Computed values

Mo6RuGa (Pm-3, No. 200); r²SCAN; energy above the convex hull: 80 meV/atom; cohesive energy of the solid: 5.39 eV per atom; DOS at EF: 1.07 per eV per atom; unrenormalized Sommerfeld coefficient γ0: 20.16 mJ/(mol K²); density ρ: 10.2 g/cm^3